crystal & space group & functional & result \\
\hline
Nowotny–Juza lithium zinc arsenide & - & rSCAN & volume of the unit cell 206.2 Å³; number of formula units Z 4 \\
AlAsS2 & P2/c & WC & unit cell volume (Z = 2) 153.1 Å³; volume per atom 19.14 Å³ \\